Simulation summary

LiBi3O4Br2 (Amm2); r2SCAN; bulk modulus 48 GPa
Pnma BaCl2(100) on top of F-43m ZnTe(110); r2SCAN+rVV10 with HSE06 band edges; band offset VBM(BaCl2) − VBM(ZnTe) -3.30 eV; band offset CBM(BaCl2) − CBM(ZnTe) 0.918 eV
Co6N (P-31m); r2SCAN; calculated density 8.496 g/cm^3; mean NN distance 1.895 Å; lattice constant a 4.459 Å; cell parameter along the c axis 4.173 Å; mean distance between the Co site and its first-shell neighbors 1.895 Å
BaSb2O4 (C2/m), at 300 kelvin; r2SCAN+rVV10; phonon thermal conductivity in the a direction inside one 100 nm grain 0.69 W/(m·K); κL ∥ b (within one 100 nm grain) 5.7 W/(m·K); lattice thermal conductivity along the c axis within a single 100 nm grain 0.96 W/(m·K)
Ca2ScMoO6 (001) (P21/c), 2 O termination above ScMo, from the bulk band edges; HSE06; E_vac − E_CBM 3.42 eV
BaZnSi3O8 (P-1); r2SCAN; 11 component of the elastic stiffness tensor in Voigt notation 136 GPa; 12 component of the elastic stiffness tensor in Voigt notation 43.4 GPa; 13 component of the elastic stiffness tensor in Voigt notation 51.6 GPa; 22 component of the elastic stiffness tensor in Voigt notation 190 GPa; 23 component of the elastic stiffness tensor in Voigt notation 73.9 GPa; 33 component of the elastic stiffness tensor in Voigt notation 114 GPa
Ba2Pd6SiP (R-3m); r2SCAN; 5p-projected electron count per Ba site in the occupied bands 6.0; occupied Ba 5p band centre relative to EF -13.73 eV; 4d-projected electron count per Pd site in the occupied bands 9.4; occupied Pd 4d band centre relative to EF -3.14 eV; 3p-projected electron count per Si site in the occupied bands 3.0; occupied Si 3p band centre relative to EF -3.48 eV
Pa-3 PdSb2(111) on P63/mmc MoS2(0001); r2SCAN+rVV10; minimum atom–atom distance between film and substrate 2.35 Å
epsilon-InSe; r2SCAN + spin-orbit coupling (remark: The undoped crystal's own electrons and holes change the coefficient by 10 μV/K or more up to 10¹⁸ per cm³ at 900 K, and the second set's often at heavier doping and lower temperature too. Those values hang on the gap, and on giving electrons and holes the same relaxation time. r2SCAN usually makes a gap too narrow. HSE06 gives these bands a gap of 1.13 eV); intrinsic Seebeck coefficient at 600 K with DOS scattering -671 uV/K; intrinsic Seebeck coefficient at 900 K with DOS scattering -457 uV/K
FrSbO(OH)4 (P-1); r2SCAN; main component Vzz of the EFG tensor at Fr 3.56 ×10²¹ V/m²; EFG asymmetry (Fr) 0.98; main component Vzz of the EFG tensor at Sb 5.05 ×10²¹ V/m²; EFG asymmetry (Sb) 0.89; Sb quadrupolar coupling magnitude 66.4 MHz; highest NQR transition frequency for Sb 17.9 MHz
La2MgPtO6 (P21/c), Sm on La's site, in the growth that favours it most; r2SCAN with HSE06 band edges (remark: further charges may be stable); defect formation enthalpy with the Fermi energy at midgap 0.15 eV
Fe4ZnGa (010) (C2/m), slab thickness = 8.1 Å; HSE06; theoretical electronic band gap 0.00 eV
LaNi2Zn (R-3m); r2SCAN; R at λ = 450 nm 51 %; R at λ = 550 nm 59 %; R at λ = 633 nm 58 %; R at λ = 650 nm 58 %
Ti2CN (C2/m), ε_[100] = +3%, uniaxial; GFN1-xTB (tight binding); E(ε) − E(0) 8.821 meV per atom; uniaxial stress (tension positive) 9.306 GPa
WReB4 (Pmma); time-dependent r2SCAN; TDDFT principal electron energy-loss peak position 26.6 eV
Ba5SrTe6 (C2/m), electrons; r2SCAN + spin-orbit coupling; maximum PF/τ at room temperature 10 ×10¹⁰ W/(m K² s); maximum PF/τ at 600 K 27 ×10¹⁰ W/(m K² s); maximum PF/τ at 900 K 45 ×10¹⁰ W/(m K² s)